formula, symmetry, functional, mean distance from the Sr site to its 5 nearest neighbours [Å]
monoclinic strontium titanate, "P2₁/m, No. 11", r²SCAN, 2.497